* Ca4Al2Si2O11 [C2], Ti on Al's site: r2SCAN with HSE06 band edges (+/0) level relative to the valence band maximum 4.25 eV, donor ionization energy (+/0) 2.32 eV, acceptor ionization energy (0/-) 5.54 eV, (0/-) level's depth below the conduction band minimum 1.02 eV, (-/2-) level relative to the valence band maximum 6.11 eV, (-/2-) level's depth below the conduction band minimum 0.46 eV
* V3Cr2Ga [P4/mmm, #123], (101)-oriented surface, VCr-terminated, with VGa beneath: r²SCAN workfunction 3.63 eV
* TlCl [Pm-3m]: r2SCAN+rVV10 Bader volume averaged over Tl sites 27.3 Å³, Bader volume averaged over Cl sites 27.3 Å³
* Y4InS2 [Cmcm, #63]: r2SCAN+rVV10 DOS at the Fermi level 0.61 per eV per atom
* orthorhombic CaZrO3(001)/cubic InP(110) heterointerface: r2SCAN+rVV10 with HSE06 band edges barrier height for holes going from CaZrO3 to InP -3.02 eV, barrier height for electrons going from InP to CaZrO3 1.23 eV
* Mn3CoRu5Bi3 [Imm2, #44]: r²SCAN mean interatomic distance between cobalt and its 8 nearest neighbouring atoms 2.706 angstrom
* Ti2PtCu [P4/mmm]: r²SCAN lattice parameter along the a axis 3.909 angstrom, lattice constant c 3.846 angstrom
* W6Mo4Tc3Al [P4/mmm]: PBEsol smallest principal plasma frequency 2.42 eV, free-carrier plasma frequency along the direction where it is highest 4.63 eV, a-axis plasma frequency 4.63 eV, plasma frequency along the b axis 4.63 eV, plasma frequency for light polarized along c 2.42 eV, √⟨v_F²⟩ 3.84 10⁵ m/s
* Nd4Si2O7S3 [I4_1/amd, #141]: r²SCAN average electron effective mass 2.10 m₀
* YCo12B6 [R-3m, #166]: r²SCAN relative volume increase due to zero-point motion 0.73 % of volume, volume V at T = 300 K 9.88 Å³/atom, theoretical density at a temperature of 300 K 7.62 g/cm^3, bulk modulus K0 in the static approximation 220 GPa, B(0 K) 214 GPa, B(300 K) 210 GPa
* Na3RuH7 [P4_2/mnm, #136], 99Ru Mössbauer effect: r²SCAN isomeric shift of ruthenium referred to Ru metal -0.09 mm/s, eQV_zz(Ru) -0.64 mm/s, Vzz at the Ru nucleus -8.26 ×10²¹ V/m², ηQ(Ru) 0.34
* Dy3InS6 [Pnnm]: r²SCAN average electron effective mass 0.55 m₀
* ordered Mg0.2Cd0.2Zn0.6Te [R3m, #160], (11-20)-oriented surface, d_slab = 4.4 Å: r²SCAN E_vac − E_VBM 5.75 eV
* La2O2(CN2) [P-3m1], at 300 K: r²SCAN frequency ω at which the normalized cumulative κL reaches 50% 71 cm-1, frequency ω at which the normalized cumulative κL reaches 90% 148 cm-1
* tetragonal NbP(001)/cubic Nb3Al2C(100) stack: r2SCAN+rVV10 shortest interatomic distance across the interface 2.12 angstrom
* BeZnSe2 [I-42d]: r²SCAN theoretical density 4.870 g/cm^3, mean distance to the closest neighbouring atom 2.298 angstrom, lattice parameter along the a axis 5.436 angstrom, lattice constant c 10.72 angstrom, Se-site bond length averaged over the 2 nearest neighbours 2.249 angstrom
* ZnO(000-1) with an YRh5 overlayer: r²SCAN interfacial energy -0.25 J m⁻²
* NaPVO4 [I-4, #82]: r2SCAN+D3(BJ) cell volume per atom 13.8 Å³/atom
* BaPbHgO2I2 [Cm, #8]: r2SCAN+rVV10 mean net atomic charge of Ba from Bader analysis 1.54 e, mean net atomic charge of Pb from Bader analysis 1.28 e, mean net atomic charge of Hg from Bader analysis 0.82 e, mean net atomic charge of O from Bader analysis -1.16 e, mean net atomic charge of I from Bader analysis -0.66 e
* ordered Sr0.25Ca0.75O [Pm-3m, #221]: HSE06 VRH Poisson's ratio 0.236, longitudinal sound speed in the polycrystalline material 7.467 km s⁻¹, transverse sound velocity vt of the polycrystalline aggregate 4.391 km s⁻¹, Debye temperature derived from elastic moduli 590.0 K
* Sn3AsSe2 [C2/c, #15]: r2SCAN+rVV10 interband imaginary permittivity ε″ at 0.5 eV 45, interband imaginary permittivity ε″ at 0.75 eV 19, interband imaginary permittivity ε″ at 1 eV 6.7, interband imaginary permittivity ε″ at 1.25 eV 12, interband imaginary permittivity ε″ at 1.5 eV 24, interband imaginary permittivity ε″ at 2 eV 53
* Ba3Hf2ZrO9 [P-3m1]: r²SCAN O c-axis RMS displacement at 298 K 0.095 angstrom, root-mean-square displacement of oxygen perpendicular to the c axis at 298 K 0.095 angstrom
* Pb2SO [Pmma, #51]: PBEsol cell volume per atom 21.1 Å³/atom
* Sr5Mg4Al [P4/mmm, #123]: r²SCAN unscreened plasma frequency 3.99 eV, rms Fermi velocity ⟨v_F²⟩^(1/2) 5.19 ×10⁵ m/s, product of resistivity and mean free path 17.7 ×10⁻¹⁶ Ω m², ωp,min 3.62 eV, ωp,max 4.16 eV, best-axis ρλ 16.0 ×10⁻¹⁶ Ω m²